Computed values

r²SCAN run on HgPu2F7 [Cmmm] finished: net moment = 0.00 μB per formula unit
r²SCAN+U+rVV10 run on Co2OCl2 [Fddd] finished: net moment = 0.00 μB per formula unit
r²SCAN run on MgHf2Pt2 [P4/mbm] finished: net moment = 0.00 μB per formula unit
r²SCAN+rVV10 run on RbMgPO4 [R-3] finished: net moment = 0.00 μB per formula unit
PBE+U run on RbK2VO4 [P-1] finished: net moment = 0.00 μB per formula unit
r²SCAN run on Li2MgGeO4 [Pc] finished: net moment = 0.00 μB per formula unit
r²SCAN run on Ac4GeSe3 [R-3m] finished: net moment = 0.00 μB per formula unit
r²SCAN+U run on CuFeF4 [Pc] finished: net moment = 0.00 μB per formula unit
r²SCAN run on TiNi6Ga [P4/mmm] finished: net moment = 0.58 μB per formula unit
r²SCAN+rVV10 run on pyrargyrite (Ag3SbS3) finished: net moment = 0.00 μB per formula unit
rSCAN run on Zr3MoVRuSi3 [Pm] (remark: another spin order may be lower) finished: net moment = 2.51 μB per formula unit
r²SCAN run on Tb8CrTe13Cl [Cmc21] (remark: 4f moments left out; the magnetic order is undecided) finished: net moment = 3.0 μB per formula unit
r²SCAN run on CsTmO2 [R-3m] (remark: other calculations of this phase find no net moment) finished: net moment = 2.0 μB per formula unit
PBE run on LiNiPO4 [R-3] finished: net moment = 0.00 μB per formula unit
vdW-DF3-opt2 run on Ga9As7S2Cl2 [Imm2] finished: net moment = 0.00 μB per formula unit
r²SCANh run on Li2SiS3 [Cmc21] finished: net moment = 0.00 μB per formula unit